{"formula": "B2NSb", "sg": "R3m", "xc": "PET-MAD-S 1.6 (machine-learned potential)", "conventional cell volume (hexagonal axes, Z = 3) [Å³]": 148.3}
{"formula": "Bi2TiFeO6", "sg": "Amm2", "xc": "r²SCAN", "volume of the unit cell [Å³]": 286.6, "number of formula units Z": 2}
{"formula": "CrNiAuPd", "sg": "Pmmm", "xc": "r²SCAN", "cell volume V (Z = 1) [Å³]": 57.16, "volume per atom [Å³]": 14.29}
{"formula": "HfPt", "sg": "P4/nmm", "xc": "PBEsol", "volume of the conventional unit cell [Å³]": 73.56, "number of atoms in the cell": 4}
{"formula": "HgZnSe2", "sg": "P3m1", "xc": "PET-OMAD-S (machine-learned potential)", "unit-cell volume [Å³]": 407.3, "number of formula units Z": 4}
{"formula": "BaRa2Al3Si3H3", "sg": "R3", "xc": "PET-MAD-S 1.6 (machine-learned potential)", "cell volume V (hexagonal axes, 36 atoms) [Å³]": 812.3}
{"formula": "CdP2", "sg": "I4122", "xc": "r²SCAN", "unit cell volume (Z = 4) [Å³]": 269.1}
{"formula": "Mg5Zr3", "sg": "Cmmm", "xc": "r²SCAN", "cell volume (Z = 2) [Å³]": 360.3}
{"formula": "LaAuSTe", "sg": "R-3m", "xc": "rVV10", "unit-cell volume (hexagonal axes) [Å³]": 706.5, "number of atoms in the cell": 24, "volume per atom [Å³]": 29.44}
{"formula": "C16H28N6O16U2", "sg": "P-1", "xc": "r²SCAN+rVV10", "unit-cell volume [Å³]": 617.4, "number of atoms in the cell": 68}
{"formula": "MnFe2Co4Ni5", "sg": "Pmmm", "xc": "MEAM (force field)", "cell volume [Å³]": 135.1, "number of atoms in the cell": 12}
{"formula": "Sr3LaMn4O12", "sg": "P-42m", "xc": "r²SCAN+U", "volume of the unit cell [Å³]": 225.8, "number of formula units Z": 1}
{"formula": "SnPb3S3Se", "sg": "R3m", "xc": "MACE-MPA-0 (machine-learned potential)", "conventional cell volume (hexagonal axes, Z = 3) [Å³]": 657.7}
{"formula": "TiAlTa2C4", "sg": "P2/m", "xc": "vdW-DF2", "conventional cell volume [Å³]": 89.22, "number of atoms in the cell": 8}
{"formula": "Al", "xc": "optB88-vdW", "unit cell volume [Å³]": 66.64, "number of atoms in the cell": 4}
{"formula": "stannite Cu2CdSnSe4", "sg": "I-42m", "xc": "r²SCAN", "unit cell volume (16 atoms) [Å³]": 393.4}